Computed values

TiGeSb in P4/nmm | DFT (PBE) | volume of the unit cell (6 atoms) 114.7 Å³
Ba2ZrTiO6 in P4/mmm | PET-OMat-S (machine-learned potential) | volume of the unit cell 141.9 Å³ | number of formula units Z 1
TiCo4Pt in F-43m | SevenNet-l3i5 (machine-learned potential) | volume of the unit cell (24 atoms) 297.7 Å³ | volume per atom 12.41 Å³
SnSi2O6 in C2 | DFT (r2SCAN) | volume of the unit cell 252.4 Å³ | number of atoms in the cell 18
Zn3HgS2Se2 in Cm | Stillinger-Weber (force field) | volume of the unit cell 362.1 Å³ | number of formula units Z 2
Nb2MoB6 in P6/mmm | DFT (r2SCAN) | volume of the unit cell 81.72 Å³ | number of atoms in the cell 9
zincblende CdS in F-43m | DFT (r2SCAN) | volume of the unit cell (8 atoms) 203.1 Å³ | volume per atom 25.39 Å³
BaSr2NiO4 in C2/c | DFT (r2SCAN) | volume of the unit cell 526.6 Å³ | number of formula units Z 4
MgAlSbSe in Pmn2_1 | r2SCAN+rVV10 | volume of the unit cell 222.2 Å³ | number of atoms in the cell 8
LaAlSc2O6 in R32 | MACE-MPA-0 (machine-learned potential) | volume of the unit cell (hexagonal axes) 381.7 Å³ | number of atoms in the cell 30
Zn6SSe2Te3 in Aem2 | DFT (PBEsol) | volume of the unit cell 1175 Å³ | number of formula units Z 4
Si | DFT (PBE) | volume of the unit cell (8 atoms) 164.2 Å³
SrF2 in P4_2/mnm | PET-OMat-S (machine-learned potential) | volume of the unit cell (6 atoms) 120.9 Å³
AlAs in P4_2/mnm | DFT-LDA | volume of the unit cell (Z = 4) 187.8 Å³
TaSbO5 in Cmmm | DFT (PBE) | volume of the unit cell (28 atoms) 532.4 Å³
ZnSiP2 in Ama2 | DFT (r2SCAN) | volume of the unit cell 608.6 Å³ | number of atoms in the cell 32
KMnMoCl6 in Pmc2_1 | r2SCAN+U+rVV10 | volume of the unit cell 497.5 Å³ | number of formula units Z 2 | volume per atom 27.64 Å³
TiIrCoAl in F-43m | hybrid DFT (HSE06) | volume of the unit cell 216.7 Å³ | number of formula units Z 4 | volume per atom 13.55 Å³
YCrB4 in Pbam | DFT (r2SCAN) | volume of the unit cell (24 atoms) 236.2 Å³
SrNiCuSi in P-6m2 | DFT (r2SCAN) | volume of the unit cell (Z = 2) 151.0 Å³
ordered Zr0.5Ti0.5Se2 in P2/c | DFT-LDA | volume of the unit cell (12 atoms) 271.4 Å³
KNaMgH4 in Cmcm | DFT (r2SCAN) | volume of the unit cell 390.3 Å³ | number of atoms in the cell 28 | volume per atom 13.94 Å³
AlPO4 in C2 | DFT (r2SCAN) | volume of the unit cell 2838 Å³ | number of formula units Z 20
Sm2ZnGa3 in Fmmm | DFT (r2SCAN) | volume of the unit cell (Z = 8) 1040 Å³
PbHg2ZnTe4 in Pmm2 | SevenNet-0 (machine-learned potential) | volume of the unit cell (Z = 1) 298.3 Å³
ZrNbWN3 in P-3m1 | r2SCAN+rVV10 | volume of the unit cell 130.9 Å³ | number of atoms in the cell 12 | volume per atom 10.91 Å³
Ta4N3 in I4/mmm | DFT (r2SCAN) | volume of the unit cell 164.6 Å³ | number of atoms in the cell 14
Cr5Si in Cmmm | DFT (PBEsol) | volume of the unit cell (Z = 2) 133.8 Å³
Hf2Zr3In in P4/mmm | DFT (r2SCAN) | volume of the unit cell (Z = 1) 136.7 Å³ | volume per atom 22.78 Å³
Ca2ZrIr4Ga3 in P-4m2 | DFT (r2SCAN) | volume of the unit cell 190.3 Å³ | number of formula units Z 1
InAuAs2 in P2/m | PET-OMat-S (machine-learned potential) | volume of the unit cell (4 atoms) 93.19 Å³
K2PbCl6 in P2_1/c | HSEsol | volume of the unit cell (Z = 2) 529.0 Å³ | volume per atom 29.39 Å³